First-principles data

| Compound | Space group | Method | Remark | Magnetic moment [μB per formula unit] |
|---|---|---|---|---|
| O<sub>13</sub>P<sub>3</sub>V<sub>3</sub>Zn | P2<sub>1</sub>, #4 | r²SCAN+U | the magnetic order is undecided | 6.0 |
| Pt<sub>2</sub>RhSc<sub>3</sub>Sn<sub>3</sub> | P-62m, #189 | DFT-r2SCAN | - | 0.00 |
| CoCrFeSn | F-43m, #216 | DFT-HSE06 | another spin order may be lower | 9.00 |
| P<sub>2</sub>S<sub>3</sub> (diphosphorus trisulfide) | Pnma, #62 | HSE06+D3 | - | 0.00 |
| Cr<sub>2</sub>InTi | Fm-3m, #225 | DFT-r2SCAN | - | 1.0 |
| Ti3Zn2Cd | Cmmm | DFT-PBEsol | another spin order may be lower | 1.34 |
| TiAg3 | I4/mmm | DFT-PBEsol | another spin order may be lower | 0.51 |
| CaMnSb<sub>2</sub> | P4/nmm, #129 | DFT-r2SCAN | not the ground state | 3.82 |
| BCo<sub>5</sub>NiSc<sub>2</sub> | I4mm, #107 | DFT-r2SCAN | - | 3.79 |
| O<sub>3</sub>PbPt | Fd-3m, #227 | DFT-r2SCAN | - | 0.00 |
| TmPt₂Sn | P6₃/mmc | DFT-PBE | 4f moments left out | 0.00 |
| KI (potassium iodide) | P6<sub>3</sub>/mmc, #194 | r²SCAN+rVV10 | - | 0.00 |
| Hf3Fe | Pm-3n | AM05 | not the ground state | 0.84 |
| CuF | I4/mmm | r²SCAN+D3(BJ) | - | 0.08 |
| B2 TiCo | Pm-3m | LAK | - | 0.91 |
| I<sub>7</sub>Nb<sub>3</sub>Te | P6<sub>3</sub>mc, #186 | r²SCAN+D4 | - | 0.00 |
| MnPb<sub>4</sub>S<sub>2</sub>Te<sub>3</sub> | I4mm, #107 | DFT-PBEsol | another spin order may be lower | 5.00 |
| AlGaSc<sub>2</sub> | Fm-3m, #225 | DFT-r2SCAN | - | 0.00 |
| B<sub>2</sub>Fe<sub>3</sub> | P4/mbm, #127 | DFT-HSE06 | - | 7.63 |
| C15 PuNi2 | Fd-3m | PBEsol+SOC | other calculations of this phase find no net moment | 4.53 |
| Ni2V2O7 | P21/c | r²SCAN+rVV10 | - | 0.00 |
| RbSiF5 | P212121 | r²SCAN+rVV10 | - | 0.00 |
| Al<sub>2</sub>CrGe<sub>2</sub>Nb<sub>3</sub> | P3m1, #156 | DFT-PBEsol | not the ground state | 1.35 |
| ClF<sub>3</sub>Ni<sub>4</sub>O<sub>6</sub>Se<sub>2</sub> | Pc, #7 | DFT-r2SCAN | - | 0.00 |